Computed values

Within PET-OMAD-S+D3(BJ) (machine-learned potential), Ta₂SnO₆ (tantalum tin oxide) [#15] is found to have a conventional cell volume (Z = 4) of 452.8 Å³ and a volume per atom of 12.58 Å³. Within PET-OMat-S (machine-learned potential), MgCdSnSeS₂ [#8] is found to have a volume of the conventional unit cell (Z = 4) of 535.8 Å³.